First-principles data

r2SCAN meta-GGA run on α-KLuO₈W₂ (remark: has imaginary modes) finished: largest imaginary phonon frequency = -11 cm-1, phonon cut-off frequency ν_max = 949 cm-1, highest Γ-point LO phonon wavenumber = 944 cm-1
r2SCAN+U run on monoclinic CaMnF₅ (calcium manganese fluoride) (space group C2/c) (remark: has imaginary modes) finished: largest imaginary phonon frequency = -23 cm-1, phonon cut-off frequency ν_max = 722 cm-1, highest Γ-point LO phonon wavenumber = 722 cm-1
r2SCAN meta-GGA run on Ca3Nb4O12F2 (space group R-3m) (remark: has imaginary modes) finished: largest imaginary phonon frequency = -124 cm-1, phonon cut-off frequency ν_max = 895 cm-1
r2SCAN meta-GGA run on InNbO4 (space group Cmmm) (remark: has imaginary modes) finished: largest imaginary phonon frequency = -130 cm-1, phonon cut-off frequency ν_max = 826 cm-1, highest Γ-point LO phonon wavenumber = 823 cm-1